First-principles data

According to r2SCAN+U, O4 Ti1 V1 (space group Cmmm, no. 65) has a titanium 3d occupation number per atom of 1.8, a Ti 3d-band center vs. VBM (occupied states) of -4.55 eV, a vanadium 3d occupation number per atom of 2.9, a V 3d-band center vs. VBM (occupied states) of -3.42 eV, an oxygen 2p occupation number per atom of 4.9 and an O 2p-band center vs. VBM (occupied states) of -3.71 eV.
At the r²SCAN level, LuRuB2 (space group Pnma) shows a boron 2p occupation number per atom of 2.5 and a centroid of the occupied B 2p PDOS (EF = 0) of -4.17 eV.
At the r²SCAN level, Ga4 Ir3 Pt1 (space group P4/mmm, no. 123) shows an iridium 5d occupation number per atom of 8.1, a centroid of the occupied Ir 5d PDOS (EF = 0) of -3.26 eV, a platinum 5d occupation number per atom of 9.0, a centroid of the occupied Pt 5d PDOS (EF = 0) of -4.03 eV, a gallium 4s occupation number per atom of 1.0 and a centroid of the occupied Ga 4s PDOS (EF = 0) of -8.39 eV.
According to r²SCAN, C3 Ga3 Nb4 Sc2 (space group C2/c, no. 15) has a gallium 4p occupation number per atom of 2.3, a centroid of the occupied Ga 4p PDOS (EF = 0) of -2.98 eV, a carbon 2p occupation number per atom of 3.2 and a centroid of the occupied C 2p PDOS (EF = 0) of -4.04 eV.
According to r²SCAN, In1 Mg1 Pd1 Sc1 (space group F-43m, no. 216) has a scandium 3d occupation number per atom of 1.9, a centroid of the occupied Sc 3d PDOS (EF = 0) of -1.81 eV, a palladium 4d occupation number per atom of 9.4, a centroid of the occupied Pd 4d PDOS (EF = 0) of -3.06 eV, an indium 5s occupation number per atom of 1.4 and a centroid of the occupied In 5s PDOS (EF = 0) of -6.00 eV.
According to r2SCAN+U, Ba2CuUO6 (space group I4/mmm) has a uranium 5f occupation number per atom of 2.5, a U 5f-band center vs. VBM (occupied states) of -2.48 eV, an oxygen 2p occupation number per atom of 4.9 and an O 2p-band center vs. VBM (occupied states) of -2.60 eV.
At the r²SCAN level, Rh2PtGa3 (space group P-3m1) shows a gallium 4p occupation number per atom of 2.1 and a centroid of the occupied Ga 4p PDOS (EF = 0) of -5.07 eV.
According to r²SCAN, Ba1 S8 Si2 Y2 (space group Cc, no. 9) has a barium 5p occupation number per atom of 6.0, a Ba 5p-band center vs. VBM (occupied states) of -11.86 eV, an yttrium 4d occupation number per atom of 1.6, a silicon 3p occupation number per atom of 2.2, a sulfur 3p occupation number per atom of 4.8 and a S 3p-band center vs. VBM (occupied states) of -2.10 eV.
At the r²SCAN level, Ag2 In1 S4 Zn1 (space group I-4, no. 82) shows a silver 4d occupation number per atom of 9.7, a centroid of the occupied Ag 4d PDOS (EF = 0) of -3.17 eV, a zinc 3d occupation number per atom of 10, a centroid of the occupied Zn 3d PDOS (EF = 0) of -6.37 eV, an indium 5s occupation number per atom of 0.9 and a centroid of the occupied In 5s PDOS (EF = 0) of -6.62 eV.
At the r2SCAN+U level, Cu1 Ni1 O6 Pt2 (space group Cmmm, no. 65) shows a copper 3d occupation number per atom of 9.2, a Cu 3d-band center vs. VBM (occupied states) of -3.88 eV, a nickel 3d occupation number per atom of 8.4, a Ni 3d-band center vs. VBM (occupied states) of -1.90 eV, a platinum 5d occupation number per atom of 7.6 and a Pt 5d-band center vs. VBM (occupied states) of -4.06 eV.
At the r²SCAN level, Ag2 Se6 Ti1 V2 (space group C2/m, no. 12) shows a silver 4d occupation number per atom of 9.8, a centroid of the occupied Ag 4d PDOS (EF = 0) of -3.93 eV, a titanium 3d occupation number per atom of 2.7, a centroid of the occupied Ti 3d PDOS (EF = 0) of -2.90 eV, a vanadium 3d occupation number per atom of 3.7 and a centroid of the occupied V 3d PDOS (EF = 0) of -1.69 eV.
According to r²SCAN, Ba1 Pd2 Zn5 (space group Immm, no. 71) has a barium 5p occupation number per atom of 6.0, a centroid of the occupied Ba 5p PDOS (EF = 0) of -13.51 eV, a palladium 4d occupation number per atom of 9.6, a centroid of the occupied Pd 4d PDOS (EF = 0) of -3.31 eV, a zinc 3d occupation number per atom of 10 and a centroid of the occupied Zn 3d PDOS (EF = 0) of -7.32 eV.
According to r²SCAN, Cu1 Ga1 Mn1 (space group P63/mmc, no. 194) has a manganese 3d occupation number per atom of 5.6, a centroid of the occupied Mn 3d PDOS (EF = 0) of -3.17 eV, a copper 3d occupation number per atom of 9.7, a centroid of the occupied Cu 3d PDOS (EF = 0) of -3.70 eV, a gallium 4s occupation number per atom of 1.3 and a centroid of the occupied Ga 4s PDOS (EF = 0) of -7.22 eV.
At the r²SCAN level, Rh1 Ti5 Zn4 (space group P4/mmm, no. 123) shows a titanium 3d occupation number per atom of 3.1, a centroid of the occupied Ti 3d PDOS (EF = 0) of -1.73 eV, a rhodium 4d occupation number per atom of 8.3, a centroid of the occupied Rh 4d PDOS (EF = 0) of -3.54 eV, a zinc 3d occupation number per atom of 9.9 and a centroid of the occupied Zn 3d PDOS (EF = 0) of -7.46 eV.
According to r2SCAN+rVV10, Ca1 Cl2 H6 N2 (space group Imma, no. 74) has a nitrogen 2p occupation number per atom of 4.4, a N 2p-band center vs. VBM (occupied states) of -3.77 eV, a hydrogen 1s occupation number per atom of 0.5, a H 1s-band center vs. VBM (occupied states) of -5.37 eV, a chlorine 3p occupation number per atom of 5.8 and a Cl 3p-band center vs. VBM (occupied states) of -1.04 eV.
At the r²SCAN level, Ba2 Mg1 Zn3 (space group Cmcm, no. 63) shows a barium 5p occupation number per atom of 6.0, a centroid of the occupied Ba 5p PDOS (EF = 0) of -14.15 eV, a zinc 3d occupation number per atom of 10 and a centroid of the occupied Zn 3d PDOS (EF = 0) of -7.26 eV.
According to r²SCAN, Co4 Sn1 Zr1 (space group F-43m, no. 216) has a zirconium 4d occupation number per atom of 3.3, a centroid of the occupied Zr 4d PDOS (EF = 0) of -2.94 eV, a cobalt 3d occupation number per atom of 7.8, a centroid of the occupied Co 3d PDOS (EF = 0) of -2.66 eV, a tin 5s occupation number per atom of 1.3 and a centroid of the occupied Sn 5s PDOS (EF = 0) of -8.87 eV.
At the r2SCAN+rVV10 level, C11H18F3NO3 (space group P21/m) shows a carbon 2p occupation number per atom of 2.6, a C 2p-band center vs. VBM (occupied states) of -4.58 eV, a hydrogen 1s occupation number per atom of 0.7, a H 1s-band center vs. VBM (occupied states) of -4.73 eV, an oxygen 2p occupation number per atom of 4.7 and an O 2p-band center vs. VBM (occupied states) of -2.93 eV.
At the r2SCAN+rVV10 level, Cd1 F6 I2 Pa1 (space group Cmmm, no. 65) shows a cadmium 4d occupation number per atom of 10, a centroid of the occupied Cd 4d PDOS (EF = 0) of -9.03 eV, a protactinium 6d occupation number per atom of 1.3, a centroid of the occupied Pa 6d PDOS (EF = 0) of -6.67 eV, a protactinium 5f occupation number per atom of 1.4 and a centroid of the occupied Pa 5f PDOS (EF = 0) of -5.90 eV.
According to r²SCAN, Ba3 In1 Zn10 (space group Immm, no. 71) has a barium 5p occupation number per atom of 6.0, a centroid of the occupied Ba 5p PDOS (EF = 0) of -13.59 eV, a zinc 3d occupation number per atom of 10, a centroid of the occupied Zn 3d PDOS (EF = 0) of -7.40 eV, an indium 5s occupation number per atom of 1.7 and a centroid of the occupied In 5s PDOS (EF = 0) of -5.32 eV.
At the r²SCAN level, orthorhombic CoSe2 (space group Pnnm) shows a cobalt 3d occupation number per atom of 7.8, a centroid of the occupied Co 3d PDOS (EF = 0) of -2.11 eV, a selenium 4p occupation number per atom of 4.3 and a centroid of the occupied Se 4p PDOS (EF = 0) of -4.52 eV.
At the r²SCAN level, Ba1 Fe1 H8 Mn2 (space group P-3, no. 147) shows a barium 5p occupation number per atom of 6.0, a Ba 5p-band center vs. VBM (occupied states) of -12.46 eV, a manganese 3d occupation number per atom of 5.4, a Mn 3d-band center vs. VBM (occupied states) of -2.39 eV, an iron 3d occupation number per atom of 7.2 and a Fe 3d-band center vs. VBM (occupied states) of -1.05 eV.
According to r2SCAN+U+rVV10, Ag1 Br4 Cl2 Cu1 Rb2 (space group I4/mmm, no. 139) has a bromine 4p occupation number per atom of 5.5, a centroid of the occupied Br 4p PDOS (EF = 0) of -2.19 eV, a chlorine 3p occupation number per atom of 5.6 and a centroid of the occupied Cl 3p PDOS (EF = 0) of -2.35 eV.
At the r²SCAN level, Rh1 Sb1 Te1 (space group Pca21, no. 29) shows a tellurium 5s occupation number per atom of 1.8, a Te 5s-band center vs. VBM (occupied states) of -11.64 eV, a tellurium 5p occupation number per atom of 4.1 and a Te 5p-band center vs. VBM (occupied states) of -3.40 eV.
According to r²SCAN, B2 O6 Ru1 Sr1 (space group R-3, no. 148) has a ruthenium 4d occupation number per atom of 5.9, a Ru 4d-band center vs. VBM (occupied states) of -3.76 eV, a boron 2p occupation number per atom of 1.0, a B 2p-band center vs. VBM (occupied states) of -6.24 eV, an oxygen 2p occupation number per atom of 5.0 and an O 2p-band center vs. VBM (occupied states) of -4.66 eV.
According to r²SCAN, Pt8 Ta1 Zn2 (space group C2/m, no. 12) has a tantalum 5d occupation number per atom of 3.8, a centroid of the occupied Ta 5d PDOS (EF = 0) of -3.80 eV, a platinum 5d occupation number per atom of 9.0, a centroid of the occupied Pt 5d PDOS (EF = 0) of -3.49 eV, a zinc 3d occupation number per atom of 10 and a centroid of the occupied Zn 3d PDOS (EF = 0) of -7.30 eV.
According to r²SCAN, Ag1 Au1 Ba2 (space group Pmc21, no. 26) has a barium 5p occupation number per atom of 6.0, a centroid of the occupied Ba 5p PDOS (EF = 0) of -14.40 eV, a silver 4d occupation number per atom of 9.9, a centroid of the occupied Ag 4d PDOS (EF = 0) of -5.05 eV, a gold 5d occupation number per atom of 9.8 and a centroid of the occupied Au 5d PDOS (EF = 0) of -4.54 eV.
According to r²SCAN, MgNi4B4 (space group P42/n) has a nickel 3d occupation number per atom of 8.7, a centroid of the occupied Ni 3d PDOS (EF = 0) of -3.09 eV, a boron 2p occupation number per atom of 2.8 and a centroid of the occupied B 2p PDOS (EF = 0) of -5.06 eV.
According to r2SCAN+U+rVV10, (H3O)FeMo2O8·2H2O (space group P1, no. 1) has a hydrogen 1s occupation number per atom of 0.4 and a H 1s-band center vs. VBM (occupied states) of -7.40 eV.
At the r²SCAN level, CrRh4CuAl2 (space group P4/mmm) shows an aluminum 3p occupation number per atom of 2.1 and a centroid of the occupied Al 3p PDOS (EF = 0) of -3.85 eV.
At the r2SCAN+rVV10 level, Ag1 Br5 Ca1 Cs2 (space group Cmc21, no. 36) shows a cesium 5p occupation number per atom of 6.0, a Cs 5p-band center vs. VBM (occupied states) of -7.12 eV, a silver 4d occupation number per atom of 9.9, an Ag 4d-band center vs. VBM (occupied states) of -2.06 eV, a bromine 4p occupation number per atom of 5.7 and a Br 4p-band center vs. VBM (occupied states) of -1.90 eV.
At the r²SCAN level, Al2 La2 Pd3 (space group Cmcm, no. 63) shows an aluminum 3p occupation number per atom of 2.1 and a centroid of the occupied Al 3p PDOS (EF = 0) of -2.73 eV.